Formula  Space group  Case  Method  Remark  Result
CuIrSc$_{2}$  Fm-3m  -  WC  -  density of states within about 0.2 eV of the Fermi level 0.603 states/eV per atom; mean Fermi velocity 4.802 10⁵ m/s
cobalt monoboride  Pnma  +3% (010) biaxial strain  BLYP  -  density of states within about 0.2 eV of the Fermi level 0.534 states/eV per atom; energy relative to the unstrained cell 17.08 meV/atom; mean in-plane stress, positive in tension 10.96 GPa
CSiV$_{2}$  Pmn2$_{1}$  -  optB88-vdW  -  density of states within about 0.2 eV of the Fermi level 0.527 states/eV per atom
CoNi$_{5}$  P2/m  +0.5% (100) biaxial strain  DFT-PBEsol  -  density of states within about 0.2 eV of the Fermi level 1.384 states/eV per atom; spin polarisation near the Fermi level -76.36 %; largest spin moment on one atom 1.696 μB; energy relative to the unstrained cell 0.641 meV/atom; mean in-plane stress, positive in tension 2.121 GPa
Ag$_{2}$PbTe$_{4}$Zn  I-42m  under 3 GPa  r²SCAN+SOC  -  density of states within about 0.2 eV of the Fermi level 0.213 states/eV per atom
BiSiTa  P4/nmm  -  optB88-vdW  doubtful  density of states within about 0.2 eV of the Fermi level 0.364 states/eV per atom
Ru2PtCoSi5  P3m1  -  DFT (LDA)  -  density of states within about 0.2 eV of the Fermi level 0.438 states/eV per atom
VTaCSe2  P3m1  +1.5% biaxial strain in the (11-20) plane  DFT (LDA)  -  density of states within about 0.2 eV of the Fermi level 0.212 states/eV per atom; energy relative to the unstrained cell 3.711 meV/atom; mean in-plane stress, positive in tension 2.518 GPa
ZrMoN  P4/nmm  +1% uniaxial strain along [110]  DFT-HSE06  -  density of states within about 0.2 eV of the Fermi level 0.336 states/eV per atom
1T''-niobium ditelluride  -  -  DFT-HSE06  -  density of states within about 0.2 eV of the Fermi level 0.299 states/eV per atom
Co$_{5}$Fe  P-62m  -  DFT-r2SCAN  -  density of states within about 0.2 eV of the Fermi level 0.966 states/eV per atom; spin polarisation near the Fermi level -74.74 %; largest spin moment on one atom 2.736 μB
cadmium oxide  P6$_{3}$/mmc  -  DFT-PBEsol  -  density of states within about 0.2 eV of the Fermi level 0.152 states/eV per atom; mean Fermi velocity 1.739 10⁵ m/s